First-principles data

We ran r2SCAN+D3(BJ)-ATM on calcium magnesium oxide (Pmmn, #59) and found that its unit cell volume (8 atoms) is 91.71 Å³ and its volume per atom is 11.46 Å³.

We ran r2SCAN meta-GGA on Bi₁₂Ta₃ReO₂₈ (P1, #1) and found that its volume of the unit cell is 656.9 Å³, its number of atoms in the cell is 44 and its volume per atom is 14.93 Å³.

We ran DFT (PBEsol) on TaZr₂C (Cmmm, #65) and found that its unit cell volume is 137.8 Å³ and its number of atoms in the cell is 8.

We ran PET-OMAD-S+D3(BJ) (machine-learned potential) on SnSbSe₃ (R-3, #148) and found that its cell volume (hexagonal axes) is 764.2 Å³ and its number of atoms in the cell is 30.